First-principles data

The random-alloy phase of ZnGeAs0.75P1.25 in I-42d was studied in DFT-r2SCAN, where its mean Zn–As NN distance equals 2.44 Å, its mean Zn–P NN distance equals 2.37 Å, its mean Ge–As NN distance equals 2.42 Å and its mean Ge–P NN distance equals 2.35 Å.
The random-alloy phase of Hf0.5Zr1.5CuSb3 in P-4m2 was studied in DFT-r2SCAN, where its mean Hf–Cu NN distance equals 2.98 Å, its mean Hf–Sb NN distance equals 2.97 Å, its mean Zr–Cu NN distance equals 3.00 Å and its mean Zr–Sb NN distance equals 2.98 Å.
Within DFT-r2SCAN, the random-alloy phase of YMgAl0.476In0.524 in P-62m is found to have a mean Y–Al NN distance of 3.18 Å, a mean Y–In NN distance of 3.22 Å, a mean Mg–Al NN distance of 2.88 Å and a mean Mg–In NN distance of 2.93 Å.